| Formula | Symmetry | System | Method | Result |
|---|---|---|---|---|
| VCoSi | Pnma | - | r2SCAN | longest V bond length in the first coordination shell 3.124 Å |
| V₂Cu | Fmmm, #69 | +2.4% biaxial strain in the (001) plane | r2SCAN | longest V bond length in the first coordination shell 3.246 Å; out-of-plane strain normal to (001) -2.281 % |
| high-temperature trivanadium pentoxide | - | at 5 GPa | r2SCAN | longest V bond length in the first coordination shell 2.127 Å; volume change -2.143 % |